Computed values

According to DFT-PBEsol, Ta2S5 (Pmmn) has a volume of the conventional unit cell (Z = 2) of 373.3 Å³.

At the DFT (LDA) level, Pb2CGe (P-4m2) shows a volume of the conventional unit cell of 97.98 Å³, a number of atoms in the cell of 4 and a volume per atom of 24.50 Å³.

At the DFT-r2SCAN level, olivine-type calcium thiosilicate shows a volume of the conventional unit cell of 691.9 Å³, a number of atoms in the cell of 28 and a volume per atom of 24.71 Å³.

At the HSE12s level, Co3Ag4Cu5 (P3m1) shows a volume of the conventional unit cell (Z = 1) of 175.8 Å³.

According to DFT-r2SCAN, ThHfO4 (P2_1/c) has a volume of the conventional unit cell of 328.1 Å³ and a number of formula units Z of 4.

According to rVV10, monoclinic CBr4 (C2/c) has a volume of the conventional unit cell of 4626 Å³ and a number of formula units Z of 32.

According to PET-OMat-S (machine-learned potential), CoPtMnNi (P4mm) (remark: doubtful: it relaxed to a cell whose proportions differ from the given one's by over 8%) has a volume of the conventional unit cell of 50.30 Å³ and a number of formula units Z of 1.

At the DFT-PBEsol level, Zr4Pd2Bi3Sb3 (Fmm2) shows a volume of the conventional unit cell (Z = 4) of 1090 Å³.

At the non-SCC DFTB (tight binding) level, orthorhombic tridymite (silica) (C222_1) shows a volume of the conventional unit cell (Z = 8) of 333.8 Å³ and a volume per atom of 13.91 Å³.

According to PET-MAD-S 1.6 (machine-learned potential), Hf4CN2 (I-4m2) has a volume of the conventional unit cell of 189.1 Å³ and a number of atoms in the cell of 14.

According to r²SCAN+rVV10, TbNiIn2 (Cmcm) has a volume of the conventional unit cell of 324.8 Å³ and a number of atoms in the cell of 16.

At the DFT-PBEsol level, InGaSSe2 (Cc) shows a volume of the conventional unit cell (Z = 4) of 509.8 Å³.

According to DFT-r2SCAN, AgCu2Sn4 (R-3m) has a volume of the conventional unit cell (hexagonal axes) of 448.4 Å³ and a number of atoms in the cell of 21.

At the GFN1-xTB (tight binding) level, Ga2AlAs3 (Cm) shows a volume of the conventional unit cell of 278.5 Å³, a number of atoms in the cell of 12 and a volume per atom of 23.21 Å³.

At the BEEF-vdW level, Zr3PtS4Se2Te2 (P1) shows a volume of the conventional unit cell of 323.0 Å³ and a number of formula units Z of 1.

At the DFT-r2SCAN level, Tl2Cu2SnSe4 (C2/m) shows a volume of the conventional unit cell of 435.8 Å³ and a number of atoms in the cell of 18.

According to PET-MAD-S 1.6 (machine-learned potential), TiWC2 (R-3m) has a volume of the conventional unit cell (hexagonal axes) of 122.6 Å³, a number of formula units Z of 3 and a volume per atom of 10.22 Å³.

At the PET-MAD-S 1.6 (machine-learned potential) level, carbon (C) (Fd-3m) shows a volume of the conventional unit cell of 44.98 Å³ and a number of atoms in the cell of 8.

According to DFT-HSE06, K2HgSiTe4 (I-42m) has a volume of the conventional unit cell of 543.8 Å³ and a number of formula units Z of 2.

According to DFT-r2SCAN, cubic barium fluoride (Fm-3m) has a volume of the conventional unit cell (12 atoms) of 238.3 Å³.

According to r²SCAN-L, Sc6As2PS3 (C2/m) has a volume of the conventional unit cell of 450.8 Å³ and a number of atoms in the cell of 24.

According to rMS-RPBEl, K3YI6 (R-3) has a volume of the conventional unit cell (hexagonal axes, 30 atoms) of 1624 Å³ and a volume per atom of 54.12 Å³.

According to DFT-r2SCAN, Na2La2Si3O10 (I4/mmm) has a volume of the conventional unit cell (34 atoms) of 365.4 Å³ and a volume per atom of 10.75 Å³.

According to r²SCAN+U, Li5NiCl8 (Cmmm) has a volume of the conventional unit cell of 525.0 Å³, a number of formula units Z of 2 and a volume per atom of 18.75 Å³.